When B2O2S in P1 is calculated with r2SCAN+rVV10, the D_calc is 1.82 g/cm^3 and the cohesive energy (E_coh) is 6.12 eV/atom. We ran MACE-MPA-0 (machine-learned potential) on Sc2BiAsO6 in R3m and found that its softest optical mode frequency at q = 0 (negative if unstable) is 37.46 cm^-1. We ran r²SCAN on Ca2MgPAs in Cmc21 and found that its harmonic average of the effective mass of holes over crystal directions is 1.258 mₑ. We ran HSE on V3O4F2 in Pc and found that its largest magnitude of the magnetisation integrated over one V-centred atomic sphere is 1.56 Bohr magnetons. We ran PET-MAD-S 1.6 (machine-learned potential) on AgSF6 in Fm-3m (remark: without LO-TO splitting) and found that its highest-frequency Γ mode without LO–TO splitting is 568 cm^-1. We ran r²SCAN on SrNiO3 in Pm-3m (remark: doubtful) and found that its density of states within about 0.4 eV of the Fermi energy is 0.718 states/eV per atom, its maximum atom-resolved spin moment is 0.735 Bohr magnetons and its spin polarization ratio near the Fermi energy is -28.96 %. We ran r2SCAN+rVV10 on BaCu2GeSe4 in I222 and found that its ΔH_f is -0.80 eV/atom. We ran r²SCAN on NaBa4Ru3O12 in P63mc and found that its B/G ratio is 1.92, its longitudinal elastic wave velocity (v_l) is 5.23 km s⁻¹, its transverse wave speed c_T is 2.90 km s⁻¹, its mean sound speed is 3.23 km s⁻¹, its Debye temperature is 399 K and its minimum phonon thermal conductivity is 1.1 W m⁻¹ K⁻¹.